orthorhombic PdS₂(001) deposited on tetragonal CaHCl(001) was studied in r2SCAN+rVV10, where its work of separation equals 0.36 J/m², its shortest distance across equals 3.33 Å and its interface dipole equals 0.04 eV.
Within r2SCAN meta-GGA, BaAl4S7 (Pmn21) is found to have a nearest neighbours (Al–S) of 2.21 Å and a nearest neighbours (Ba–S) of 3.40 Å.
Al₃BP₃As (Pmm2) was studied in DFT (PBEsol) (remark: doubtful), where its mean electronic relative permittivity equals 9.809 and its long-wavelength refractive index (mean over directions) equals 3.132.
Ba3Ti2VO9 (C2/m) was studied in r2SCAN+U, where its volume equals 12.7 Å³/atom.
Within r2SCAN meta-GGA, LaMg₅In₇ (Imm2) is found to have a plasma frequency of 4.67 eV, a rms Fermi velocity of 7.41 ×10⁵ m/s, a resistivity times mean free path of 17.7 ×10⁻¹⁶ Ω m², a lowest plasma frequency of 4.45 eV, a highest plasma frequency of 4.85 eV and a resistivity times mean free path along best axis of 16.3 ×10⁻¹⁶ Ω m².
Within r2SCAN shifted to the HSE06 gap, ZnIrTeO6 (P-31c) is found to have a refractive index at long wavelengths of 2.89, an electronic permittivity of 8.37, a birefringence at long wavelengths of 0.959, a birefringence at 589 nm of 0.622 and an onset of direct absorption at 1 per μm of 1.42 eV.
In(TeO₃)Cl (P2₁/c) was studied in HSE06 hybrid DFT, where its calculated least direct gap equals 4.51 eV, its calculated band gap with spin-orbit coupling equals 4.38 eV and its calculated least direct gap with spin-orbit coupling equals 4.45 eV.
Within r2SCAN+U, MgCrF₄ (C2/c) (for T = 300 K) is found to have a frequency below which heat is carried (50%) of 73 cm-1 and a frequency below which heat is carried (90%) of 274 cm-1.
Tl₂HgUBr₆ (P1) was studied in r2SCAN+U, where its effective density of valence states at 300 K equals 1.9e+20 per cm³, its distance to the next valence band of its spin equals 0.01 eV and its distance to the valence top of the other spin equals 0.24 eV.
AlV(BO3)2 (R-3) was studied in r2SCAN+U, where its volume equals 8.4 Å³/atom.
Within DFT (PBEsol), AgZn₂GaO₄ (I-42m) is found to have a lowest optical phonon at the zone centre (negative if imaginary) of 55.73 cm⁻¹.
Ag2Hg2SiS5 (P-4) was studied in r2SCAN meta-GGA, where its net moment equals 0.00 μB/atom.
Ta₅Nb₅Mo₂ (C2/m) was studied in r2SCAN meta-GGA, where its reflectance (450 nm) equals 53 %, its reflectance (550 nm) equals 51 %, its reflectance (633 nm) equals 54 % and its reflectance (650 nm) equals 55 %.
Within r2SCAN+SOC, K2CuAs (Cmcm) (remark: The undoped crystal's own electrons and holes change the coefficient by 10 μV/K or more up to 10¹⁸ per cm³ at 900 K, and the second set's often at heavier doping and lower temperature too. Those values hang on the gap, and on giving electrons and holes the same relaxation time. r2SCAN usually makes a gap too narrow. HSE06 gives these bands a gap of 1.87 eV) is found to have a undoped Seebeck coefficient (900 K) of -670 μV/K.
Within HSE06 hybrid DFT, NaCrSeS (R3m) is found to have a calculated band gap of 1.83 eV.
Within HSE06+SOC, the AlGaN (Al fraction 0.1875)/In₀.₁₈₇₅Al₀.₁₂₅Ga₀.₆₈₇₅N heterojunction, pseudomorphic on Al₀.₁₈₇₅Ga₀.₈₁₂₅N(0001) is found to have an electron barrier from the first layer into the second of -0.588 eV, a calculated first layer's gap of 3.60 eV and a calculated second layer's gap of 2.77 eV.